Computed values

EAM (force field) run on PdPtFe2 [Pmmm, #47] finished: unit-cell volume = 52.02 Å³, number of formula units Z = 1, volume per atom = 13.00 Å³
DFT (PBEsol) run on Fe6NiGe6 [Immm, #71] finished: unit-cell volume = 332.9 Å³, number of formula units Z = 2, volume per atom = 12.81 Å³
DFT (PBEsol) run on Co12NbTaTi2 [I4/mmm, #139] finished: unit-cell volume = 359.2 Å³, number of formula units Z = 2
DFT (PBEsol) run on TaLiO2 [P63/mmc, #194] finished: unit-cell volume = 75.43 Å³, number of formula units Z = 2, volume per atom = 9.429 Å³
DFT-LDA run on PtIrWV [Pmmm, #47] finished: unit-cell volume (4 atoms) = 56.13 Å³
DFT (PBE) run on PdIrMn6 [P-6m2, #187] (remark: doubtful) finished: unit-cell volume = 94.59 Å³, number of formula units Z = 1
DFT (r2SCAN) run on TaIrNi4 [F-43m] finished: unit-cell volume (Z = 4) = 286.0 Å³
EAM (force field) run on Ni4AgPtFe2 [P4/mmm, #123] finished: unit-cell volume (8 atoms) = 98.73 Å³